## K3Mg20In14 (space group Pm-3m)
r²SCAN results
indium 5s density of states at the Fermi energy per eV per indium atom: 0.031
indium 5p density of states at the Fermi energy per eV per indium atom: 0.33

## SrPtZn2 (space group Pnma)
r²SCAN results
strontium 4d density of states at the Fermi energy per eV per strontium atom: 0.46
platinum 5d density of states at the Fermi energy per eV per platinum atom: 0.13
zinc 3d density of states at the Fermi energy per eV per zinc atom: 0.007